| Compound | Symmetry | Case | Theory | Remark | Result |
|---|---|---|---|---|---|
| chalcopyrite magnesium silicon phosphide | - | interstitial Si (Si_i) | r2SCAN with HSE06 band edges | further charges may be stable | ZPL position for electron capture by a center of charge +2 1.08 eV; Franck–Condon relaxation energy on electron trapping by the +2 charge state 0.62 eV; avg. phonon energy (e⁻ capture at q = +2) 19 meV; lower bound on the Huang–Rhys factor S for electron capture in charge state +2 33.0; classical electron capture barrier ΔEb (initial charge +2) 0.09 eV; photoluminescence peak energy for radiative recombination of a conduction-band electron with the defect in charge state +2 0.46 eV |
| Hf2TiS6 | #12 | S-site F (F_S), Wyck. 4i, x/a = 0.37, y/b = 0, z/c = 0.98 | r2SCAN+rVV10 with HSE06 band edges | further charges may be stable | ZPL position for hole capture by a center of charge 0 0.95 eV; lattice reorganization energy λ (h⁺ capture, initial q = 0) 0.34 eV; mean phonon energy of the q → q + 1 hole-capture transition with q = 0 33 meV; lower bound to the Huang-Rhys S factor for hole capture at a centre in charge state 0 10.3; classical nonradiative hole-trapping barrier (defect charge 0 before capture) 0.27 eV; luminescence band maximum for radiative capture of a hole by the defect with charge 0 0.61 eV |
| AgGaTeSe | #9 | Ga antisite on the Ag site (Ga_Ag) | r2SCAN+rVV10 with HSE06 band edges | further charges may be stable | ZPL position for hole capture by a center of charge 0 0.68 eV; lattice reorganization energy λ (h⁺ capture, initial q = 0) 0.57 eV |
| Cd3O2S | #9 | Cd-site Mn (Mn_Cd), Wyck. 4a, frac. coords. 0.06 0.23 0.51 | r2SCAN with HSE06 band edges | - | ZPL position for electron capture by a center of charge +2 0.70 eV; Franck–Condon relaxation energy on electron trapping by the +2 charge state 0.82 eV; avg. phonon energy (e⁻ capture at q = +2) 51 meV; classical electron capture barrier ΔEb (initial charge +2) 0.00 eV |
| Mg2AsN3 | Cmc21 | Mo on As's site | r2SCAN with HSE06 band edges | - | ZPL position for hole capture by a center of charge 0 2.37 eV; lattice reorganization energy λ (h⁺ capture, initial q = 0) 0.72 eV; mean phonon energy of the q → q + 1 hole-capture transition with q = 0 83 meV; lower bound to the Huang-Rhys S factor for hole capture at a centre in charge state 0 8.6; luminescence band maximum for radiative capture of a hole by the defect with charge 0 1.65 eV |
| MgHg3S4 | P-43m | interstitial S | r2SCAN+rVV10 with HSE06 band edges | further charges may be stable | ZPL position for electron capture by a center of charge +1 0.78 eV; avg. phonon energy (e⁻ capture at q = +1) 31 meV; classical electron capture barrier ΔEb (initial charge +1) 0.03 eV |
| Dy2ZnS4 | #62 | S antisite on the Zn site (S_Zn) | r2SCAN with HSE06 band edges | - | ZPL position for electron capture by a center of charge -1 1.95 eV; Franck–Condon relaxation energy on electron trapping by the -1 charge state 0.66 eV; avg. phonon energy (e⁻ capture at q = -1) 23 meV; lower bound on the Huang–Rhys factor S for electron capture in charge state -1 28.4; classical electron capture barrier ΔEb (initial charge -1) 0.63 eV; photoluminescence peak energy for radiative recombination of a conduction-band electron with the defect in charge state -1 1.29 eV |
| SrIn2Se4 | #70 | In-site Mn (Mn_In), 32h site at (0.09, 0.0, 0.95) | r2SCAN+rVV10 with HSE06 band edges | - | ZPL position for electron capture by a center of charge 0 1.64 eV |
| Cd2SeS | #115 | interstitial S (S_i) | r2SCAN+rVV10 with HSE06 band edges | - | ZPL position for electron capture by a center of charge +1 1.28 eV; Franck–Condon relaxation energy on electron trapping by the +1 charge state 0.44 eV; avg. phonon energy (e⁻ capture at q = +1) 29 meV; lower bound on the Huang–Rhys factor S for electron capture in charge state +1 15.3; classical electron capture barrier ΔEb (initial charge +1) 0.40 eV; photoluminescence peak energy for radiative recombination of a conduction-band electron with the defect in charge state +1 0.84 eV |
| 4H-silicon carbide | - | C-site Mo (Mo_C), 2b site (1/3, 2/3, 0.44) | r2SCAN with HSE06 band edges | further charges may be stable | ZPL position for hole capture by a center of charge 0 1.81 eV; lattice reorganization energy λ (h⁺ capture, initial q = 0) 0.26 eV; mean phonon energy of the q → q + 1 hole-capture transition with q = 0 79 meV; lower bound to the Huang-Rhys S factor for hole capture at a centre in charge state 0 3.3; classical nonradiative hole-trapping barrier (defect charge 0 before capture) 2.32 eV; luminescence band maximum for radiative capture of a hole by the defect with charge 0 1.55 eV |
| molybdenum sulfide selenide | #164 | S-site F (F_S) | r2SCAN+rVV10 with HSE06 band edges | - | ZPL position for electron capture by a center of charge +1 0.69 eV; Franck–Condon relaxation energy on electron trapping by the +1 charge state 0.22 eV; avg. phonon energy (e⁻ capture at q = +1) 20 meV; lower bound on the Huang–Rhys factor S for electron capture in charge state +1 10.9; classical electron capture barrier ΔEb (initial charge +1) 0.24 eV; photoluminescence peak energy for radiative recombination of a conduction-band electron with the defect in charge state +1 0.46 eV |
| AlSb | F-43m | N on Sb's site | r2SCAN+rVV10 with HSE06 band edges | - | ZPL position for hole capture by a center of charge -1 1.24 eV; lattice reorganization energy λ (h⁺ capture, initial q = -1) 0.09 eV; luminescence band maximum for radiative capture of a hole by the defect with charge -1 1.15 eV; luminescence band width at 300 K for capture of a hole by the defect with charge -1 0.16 eV |
| α-zinc sulphate | - | O-site N (N_O), Wyck. 4c, x/a = 0.35, y/b = 0.25, z/c = 0.45 | r2SCAN with HSE06 band edges | By its imaginary polar vibration the perfect crystal would distort at 0 K, and these numbers are for the undistorted form | ZPL position for electron capture by a center of charge 0 3.95 eV; Franck–Condon relaxation energy on electron trapping by the 0 charge state 1.85 eV; avg. phonon energy (e⁻ capture at q = 0) 78 meV; classical electron capture barrier ΔEb (initial charge 0) 0.59 eV; photoluminescence peak energy for radiative recombination of a conduction-band electron with the defect in charge state 0 2.10 eV; PL FWHM (300 K, electron capture, initial charge 0) 0.94 eV |
| calcium selenogallate | #97 | Ga-site Mg (Mg_Ga) | r2SCAN+rVV10 with HSE06 band edges | further charges may be stable | ZPL position for electron capture by a center of charge 0 2.13 eV; Franck–Condon relaxation energy on electron trapping by the 0 charge state 0.51 eV; avg. phonon energy (e⁻ capture at q = 0) 20 meV; lower bound on the Huang–Rhys factor S for electron capture in charge state 0 25.9; classical electron capture barrier ΔEb (initial charge 0) 1.30 eV; photoluminescence peak energy for radiative recombination of a conduction-band electron with the defect in charge state 0 1.63 eV |
| magnesium thioaluminate | #62 | Al antisite on the S site (Al_S), Wyck. 4c, x/a = 0.07, y/b = 0.25, z/c = 0.77 | r2SCAN with HSE06 band edges | further charges may be stable | ZPL position for hole capture by a center of charge +1 2.07 eV; lattice reorganization energy λ (h⁺ capture, initial q = +1) 0.79 eV; mean phonon energy of the q → q + 1 hole-capture transition with q = +1 35 meV; lower bound to the Huang-Rhys S factor for hole capture at a centre in charge state +1 22.6; classical nonradiative hole-trapping barrier (defect charge +1 before capture) 0.51 eV; luminescence band maximum for radiative capture of a hole by the defect with charge +1 1.27 eV |
| Sr3In2P4 | Pnnm | interstitial P | r2SCAN+rVV10 with HSE06 band edges | - | ZPL position for electron capture by a center of charge +1 0.82 eV; Franck–Condon relaxation energy on electron trapping by the +1 charge state 0.42 eV; avg. phonon energy (e⁻ capture at q = +1) 24 meV; lower bound on the Huang–Rhys factor S for electron capture in charge state +1 17.3; classical electron capture barrier ΔEb (initial charge +1) 0.09 eV; photoluminescence peak energy for radiative recombination of a conduction-band electron with the defect in charge state +1 0.40 eV |
| ZrMo2O8 | C2/m | F on O's site, site 4i at 0.39 0 0.63 | r2SCAN+rVV10 with HSE06 band edges | further charges may be stable | ZPL position for hole capture by a center of charge 0 3.01 eV; lattice reorganization energy λ (h⁺ capture, initial q = 0) 1.02 eV; mean phonon energy of the q → q + 1 hole-capture transition with q = 0 83 meV; lower bound to the Huang-Rhys S factor for hole capture at a centre in charge state 0 12.3; classical nonradiative hole-trapping barrier (defect charge 0 before capture) 0.97 eV; luminescence band maximum for radiative capture of a hole by the defect with charge 0 1.99 eV |
| Ca2ZrTiSi2O10 | #2 | Ca-site La (La_Ca) | r2SCAN with HSE06 band edges | further charges may be stable | ZPL position for hole capture by a center of charge 0 3.83 eV; lattice reorganization energy λ (h⁺ capture, initial q = 0) 0.97 eV; mean phonon energy of the q → q + 1 hole-capture transition with q = 0 85 meV; lower bound to the Huang-Rhys S factor for hole capture at a centre in charge state 0 11.5; classical nonradiative hole-trapping barrier (defect charge 0 before capture) 2.10 eV; luminescence band maximum for radiative capture of a hole by the defect with charge 0 2.86 eV |
| Cd2(SO4)(OH)2 | C2/c | C on O's site, site 8f at 0.11 0.42 0.41 | r2SCAN with HSE06 band edges | - | ZPL position for electron capture by a center of charge +2 2.34 eV; classical electron capture barrier ΔEb (initial charge +2) 0.04 eV |
| K4Na2Si6O15 | #15 | vacancy on the O sublattice (V_O), Wyckoff position 8f (0.14, 0.11, 0.62) | r2SCAN with HSE06 band edges | further charges may be stable | ZPL position for electron capture by a center of charge +1 3.29 eV; Franck–Condon relaxation energy on electron trapping by the +1 charge state 1.61 eV; avg. phonon energy (e⁻ capture at q = +1) 69 meV; lower bound on the Huang–Rhys factor S for electron capture in charge state +1 23.2; classical electron capture barrier ΔEb (initial charge +1) 0.44 eV; photoluminescence peak energy for radiative recombination of a conduction-band electron with the defect in charge state +1 1.68 eV |
| Na2LuMoO4(PO4) | Ibca | N on O's site, site 16f at 0.04 0.13 0.77 | r2SCAN with HSE06 band edges | further charges may be stable | ZPL position for electron capture by a center of charge 0 3.12 eV; Franck–Condon relaxation energy on electron trapping by the 0 charge state 1.39 eV; avg. phonon energy (e⁻ capture at q = 0) 75 meV; classical electron capture barrier ΔEb (initial charge 0) 0.54 eV; photoluminescence peak energy for radiative recombination of a conduction-band electron with the defect in charge state 0 1.73 eV; PL FWHM (300 K, electron capture, initial charge 0) 0.80 eV |
| BaHgSe2 | #26 | Hg-site Mn (Mn_Hg), Wyck. 2b, frac. coords. 0.5 0.14 0.51 | r2SCAN+rVV10 with HSE06 band edges | - | ZPL position for electron capture by a center of charge +1 1.22 eV |
| Zn2Sn2AsP3 | #5 | Sn-site Ni (Ni_Sn) | r2SCAN with HSE06 band edges | further charges may be stable | ZPL position for hole capture by a center of charge -2 0.98 eV; lattice reorganization energy λ (h⁺ capture, initial q = -2) 0.14 eV; mean phonon energy of the q → q + 1 hole-capture transition with q = -2 24 meV; lower bound to the Huang-Rhys S factor for hole capture at a centre in charge state -2 5.9; classical nonradiative hole-trapping barrier (defect charge -2 before capture) 1.21 eV; luminescence band maximum for radiative capture of a hole by the defect with charge -2 0.83 eV |
| chalcopyrite CuBSe2 | - | Cu-site Mg (Mg_Cu) | r2SCAN with HSE06 band edges | - | ZPL position for hole capture by a center of charge 0 2.24 eV; lattice reorganization energy λ (h⁺ capture, initial q = 0) 0.52 eV; mean phonon energy of the q → q + 1 hole-capture transition with q = 0 27 meV; lower bound to the Huang-Rhys S factor for hole capture at a centre in charge state 0 19.4; luminescence band maximum for radiative capture of a hole by the defect with charge 0 1.72 eV |
| Sr3SbBO3 | P63/mmc | O on Sb's site | r2SCAN with HSE06 band edges | - | ZPL position for electron capture by a center of charge +1 1.50 eV; Franck–Condon relaxation energy on electron trapping by the +1 charge state 0.69 eV; photoluminescence peak energy for radiative recombination of a conduction-band electron with the defect in charge state +1 0.80 eV; PL FWHM (300 K, electron capture, initial charge +1) 0.48 eV |
| Ba(PF6)F | #2 | H interstitial (H_i) | r2SCAN with HSE06 band edges | - | ZPL position for hole capture by a center of charge -1 5.15 eV; lattice reorganization energy λ (h⁺ capture, initial q = -1) 2.89 eV; mean phonon energy of the q → q + 1 hole-capture transition with q = -1 49 meV; lower bound to the Huang-Rhys S factor for hole capture at a centre in charge state -1 58.5; classical nonradiative hole-trapping barrier (defect charge -1 before capture) 0.44 eV; luminescence band maximum for radiative capture of a hole by the defect with charge -1 2.26 eV |
| Ba2CaAl2P4 | C2/m | Ca vacancy | r2SCAN+rVV10 with HSE06 band edges | further charges may be stable | ZPL position for electron capture by a center of charge +2 0.55 eV; Franck–Condon relaxation energy on electron trapping by the +2 charge state 0.77 eV; avg. phonon energy (e⁻ capture at q = +2) 12 meV; lower bound on the Huang–Rhys factor S for electron capture in charge state +2 63.8; classical electron capture barrier ΔEb (initial charge +2) 0.02 eV |
| WSeS | P-3m1 | Se on W's site | r2SCAN+rVV10 with HSE06 band edges | - | ZPL position for hole capture by a center of charge -1 0.72 eV; lattice reorganization energy λ (h⁺ capture, initial q = -1) 0.04 eV; luminescence band maximum for radiative capture of a hole by the defect with charge -1 0.68 eV; luminescence band width at 300 K for capture of a hole by the defect with charge -1 0.10 eV |
| BaSc2Si3O10 | P21/m | Si on Sc's site | r2SCAN with HSE06 band edges | further charges may be stable | ZPL position for hole capture by a center of charge -1 4.64 eV; lattice reorganization energy λ (h⁺ capture, initial q = -1) 1.77 eV; mean phonon energy of the q → q + 1 hole-capture transition with q = -1 65 meV; classical nonradiative hole-trapping barrier (defect charge -1 before capture) 1.16 eV; luminescence band maximum for radiative capture of a hole by the defect with charge -1 2.86 eV; luminescence band width at 300 K for capture of a hole by the defect with charge -1 0.87 eV |
| indium gallium zinc oxide | #160 | Zn-site Ag (Ag_Zn) | HSE | - | ZPL position for electron capture by a center of charge +1 2.05 eV; Franck–Condon relaxation energy on electron trapping by the +1 charge state 0.95 eV; avg. phonon energy (e⁻ capture at q = +1) 68 meV; lower bound on the Huang–Rhys factor S for electron capture in charge state +1 13.9; classical electron capture barrier ΔEb (initial charge +1) 0.32 eV; photoluminescence peak energy for radiative recombination of a conduction-band electron with the defect in charge state +1 1.10 eV |
| AgScS2 | #164 | Sc antisite on the Ag site (Sc_Ag) | r2SCAN with HSE06 band edges | further charges may be stable | ZPL position for hole capture by a center of charge +1 1.56 eV; lattice reorganization energy λ (h⁺ capture, initial q = +1) 0.26 eV; mean phonon energy of the q → q + 1 hole-capture transition with q = +1 35 meV; lower bound to the Huang-Rhys S factor for hole capture at a centre in charge state +1 7.6; classical nonradiative hole-trapping barrier (defect charge +1 before capture) 1.58 eV; luminescence band maximum for radiative capture of a hole by the defect with charge +1 1.29 eV |
| Ba4PtTi2O10 | #64 | vacancy on the Ti sublattice (V_Ti) | r2SCAN with HSE06 band edges | - | ZPL position for electron capture by a center of charge -3 1.97 eV; Franck–Condon relaxation energy on electron trapping by the -3 charge state 0.68 eV; avg. phonon energy (e⁻ capture at q = -3) 66 meV; lower bound on the Huang–Rhys factor S for electron capture in charge state -3 10.2 |